Simulation summary

Calculations on triclinic Cr2Ti3V(PO4)6 (P1, triclinic) with r2SCAN+U yield a mean atoms-in-molecules (AIM) basin volume for Cr of 12.0 Å^3, a mean atoms-in-molecules (AIM) basin volume for Ti of 7.2 Å^3, a mean atoms-in-molecules (AIM) basin volume for V of 7.9 Å^3, a mean atoms-in-molecules (AIM) basin volume for P of 2.8 Å^3 and a mean atoms-in-molecules (AIM) basin volume for O of 15.4 Å^3.
Calculations on MgBrCl (C2/m) with r2SCAN+rVV10 yield a mean atoms-in-molecules (AIM) basin volume for Mg of 5.6 Å^3, a mean atoms-in-molecules (AIM) basin volume for Br of 36.4 Å^3 and a mean atoms-in-molecules (AIM) basin volume for Cl of 31.1 Å^3.
Calculations on monoclinic HfTi6Mn2 (C2/m, monoclinic) with r2SCAN meta-GGA yield a mean atoms-in-molecules (AIM) basin volume for Hf of 17.9 Å^3, a mean atoms-in-molecules (AIM) basin volume for Ti of 14.1 Å^3 and a mean atoms-in-molecules (AIM) basin volume for Mn of 20.5 Å^3.
Calculations on orthorhombic Er2Al (Pnma, orthorhombic) with r2SCAN meta-GGA yield a mean atoms-in-molecules (AIM) basin volume for Er of 20.8 Å^3 and a mean atoms-in-molecules (AIM) basin volume for Al of 34.4 Å^3.
Calculations on tetragonal Co4Zn5 (I4/mmm, tetragonal) with r2SCAN meta-GGA yield a mean atoms-in-molecules (AIM) basin volume for Co of 12.2 Å^3 and a mean atoms-in-molecules (AIM) basin volume for Zn of 12.3 Å^3.
Calculations on Co2Zn11 (I-43m) with r2SCAN meta-GGA yield a mean atoms-in-molecules (AIM) basin volume for Co of 12.8 Å^3 and a mean atoms-in-molecules (AIM) basin volume for Zn of 13.3 Å^3.
Calculations on tetragonal EuPdSi3 (I4mm, tetragonal) with r2SCAN meta-GGA yield a mean atoms-in-molecules (AIM) basin volume for Eu of 18.4 Å^3, a mean atoms-in-molecules (AIM) basin volume for Pd of 20.9 Å^3 and a mean atoms-in-molecules (AIM) basin volume for Si of 16.8 Å^3.
Calculations on SrLa2ZnO5 (I4/mcm) with r2SCAN meta-GGA yield a mean atoms-in-molecules (AIM) basin volume for Sr of 17.7 Å^3, a mean atoms-in-molecules (AIM) basin volume for La of 17.3 Å^3, a mean atoms-in-molecules (AIM) basin volume for Zn of 10.4 Å^3 and a mean atoms-in-molecules (AIM) basin volume for O of 14.1 Å^3.
Calculations on orthorhombic ordered Ca3Sb0.5As1.5 (Cmc21, orthorhombic) with r2SCAN+rVV10 yield a mean atoms-in-molecules (AIM) basin volume for Ca of 16.2 Å^3, a mean atoms-in-molecules (AIM) basin volume for Sb of 60.6 Å^3 and a mean atoms-in-molecules (AIM) basin volume for As of 48.8 Å^3.
Calculations on tetragonal Ag3InAl2Se6 (I-4, tetragonal) with r2SCAN+rVV10 yield a mean atoms-in-molecules (AIM) basin volume for Ag of 23.3 Å^3, a mean atoms-in-molecules (AIM) basin volume for In of 20.7 Å^3, a mean atoms-in-molecules (AIM) basin volume for Al of 6.3 Å^3 and a mean atoms-in-molecules (AIM) basin volume for Se of 33.5 Å^3.
Calculations on Cu2Au3 (I4/mmm) with r2SCAN meta-GGA yield a mean atoms-in-molecules (AIM) basin volume for Cu of 10.9 Å^3 and a mean atoms-in-molecules (AIM) basin volume for Au of 18.0 Å^3.
Calculations on Hf2Pt9In (P4/mmm) with r2SCAN meta-GGA yield a mean atoms-in-molecules (AIM) basin volume for Hf of 11.3 Å^3, a mean atoms-in-molecules (AIM) basin volume for Pt of 17.5 Å^3 and a mean atoms-in-molecules (AIM) basin volume for In of 13.1 Å^3.
With r2SCAN+U, we obtain for cubic Ba2CrTaO6 (Fm-3m, cubic) a mean atoms-in-molecules (AIM) basin volume for Ba of 20.5 Å^3, a mean atoms-in-molecules (AIM) basin volume for Cr of 7.8 Å^3, a mean atoms-in-molecules (AIM) basin volume for Ta of 8.9 Å^3 and a mean atoms-in-molecules (AIM) basin volume for O of 12.2 Å^3.
With r2SCAN meta-GGA, we obtain for hexagonal PaPt3 (P63/mmc, hexagonal) a mean atoms-in-molecules (AIM) basin volume for Pa of 16.9 Å^3 and a mean atoms-in-molecules (AIM) basin volume for Pt of 18.4 Å^3.
Calculations on V7Cr (I4/mmm) with r2SCAN meta-GGA yield a mean atoms-in-molecules (AIM) basin volume for V of 12.8 Å^3 and a mean atoms-in-molecules (AIM) basin volume for Cr of 14.7 Å^3.
With r2SCAN meta-GGA, we obtain for K2W3O9(TeO3) (P21/c) a mean atoms-in-molecules (AIM) basin volume for K of 21.2 Å^3, a mean atoms-in-molecules (AIM) basin volume for W of 8.9 Å^3, a mean atoms-in-molecules (AIM) basin volume for Te of 16.5 Å^3 and a mean atoms-in-molecules (AIM) basin volume for O of 15.3 Å^3.